DFT results

DFT (PBE) predicts that rhombohedral ordered In0.5Al0.5N (R-3m) has a unit-cell volume (hexagonal axes, 12 atoms) of 128.6 Å³ and a volume per atom of 10.72 Å³.
DFT (PBEsol) gives orthorhombic SrO3 (Aea2) a volume of the unit cell (Z = 4) of 225.8 Å³.